First-principles data

According to GGA-PBEsol, NaNO2 (#5) has a conventional cell volume of 107.0 Å³ and a number of atoms in the cell of 8.

According to r²SCAN, KLi2Bi (#166) has a conventional cell volume (hexagonal axes) of 352.5 Å³ and a number of formula units Z of 3.

According to MACE-MPA-0 (machine-learned potential), ZrPt7 (#225) has a conventional cell volume of 520.8 Å³, a number of formula units Z of 4 and a volume per atom of 16.27 Å³.

At the r²SCAN level, MnNiAs (Pnma) shows a conventional cell volume (12 atoms) of 166.3 Å³.

At the r²SCAN level, Ba3Sr4Ge13 (#11) shows a conventional cell volume (Z = 2) of 1083 Å³.

According to GGA-PBEsol, ordered In0.5Ga1.5O3 (#155) has a conventional cell volume (hexagonal axes, 60 atoms) of 627.2 Å³ and a volume per atom of 10.45 Å³.

According to MACE-MPA-0 (machine-learned potential), Sr4RhNbO8 (#12) has a conventional cell volume (28 atoms) of 412.7 Å³.

According to optPBE-vdW, AgBi (#63) has a conventional cell volume (Z = 4) of 203.1 Å³.

At the SCAN+rVV10 level, Ta2O3 (#15) shows a conventional cell volume of 223.1 Å³ and a number of atoms in the cell of 20.

At the LDA level, B2 CuTi shows a conventional cell volume of 27.16 Å³ and a number of atoms in the cell of 2.

According to GGA-PBE, SnSiO4 (P-3m1) has a conventional cell volume of 268.3 Å³, a number of atoms in the cell of 12 and a volume per atom of 22.36 Å³.

According to PBE+D3(BJ), cubic perovskite AgMgF3 (#221) has a conventional cell volume (5 atoms) of 61.14 Å³ and a volume per atom of 12.23 Å³.

At the HSEsol level, AlB2-type MnB2 shows a conventional cell volume of 24.09 Å³ and a number of formula units Z of 1.

At the r2SCAN+rVV10 level, MoZn4In8Sn3Sb15Te (#8) shows a conventional cell volume (Z = 2) of 2087 Å³ and a volume per atom of 32.61 Å³.

At the r²SCAN level, RhPdZnAl (P4mm) shows a conventional cell volume of 54.38 Å³, a number of atoms in the cell of 4 and a volume per atom of 13.59 Å³.

At the GGA-PBEsol level, CaAuP (#63) shows a conventional cell volume of 243.0 Å³ and a number of formula units Z of 4.

According to GGA-PBEsol, Ta3VN5 (Cm) has a conventional cell volume of 191.0 Å³ and a number of formula units Z of 2.

At the HSE06+D3(BJ) level, CO2 (#136) shows a conventional cell volume (6 atoms) of 88.78 Å³.

At the r²SCAN level, Sr2LaTaO6 (R-3) shows a conventional cell volume (hexagonal axes, Z = 3) of 457.4 Å³.

According to MS0, La2Al3C (#44) has a conventional cell volume of 256.1 Å³ and a number of atoms in the cell of 12.

At the LDA level, BaPbZr2O6 (#123) shows a conventional cell volume of 141.5 Å³ and a number of formula units Z of 1.

At the r²SCAN level, Co4Sn6Te3S3 (R-3) shows a conventional cell volume (hexagonal axes) of 2061 Å³, a number of atoms in the cell of 96 and a volume per atom of 21.47 Å³.

At the SevenNet-0 (machine-learned potential) level, CoNi3CuAl5 (#99) shows a conventional cell volume of 122.6 Å³ and a number of atoms in the cell of 10.

At the GGA-PBE level, MgCd2Te3 (P3m1) shows a conventional cell volume (Z = 1) of 214.5 Å³ and a volume per atom of 35.74 Å³.